{"compound": "AlGa₃La₄", "space_group": "Cm", "system": "(001) in-plane biaxial strain of +1%", "method": "DFT (r2SCAN)", "maximum distance from Ga to its first-shell neighbors [angstrom]": 2.656, "(001) out-of-plane strain [%]": -0.846}
{"compound": "AlGa₄Sb₅", "space_group": "Cm", "system": "(11-20) in-plane biaxial strain of +1.6%", "method": "DFT (r2SCAN)", "maximum distance from Ga to its first-shell neighbors [angstrom]": 2.694, "(11-20) out-of-plane strain [%]": -0.803}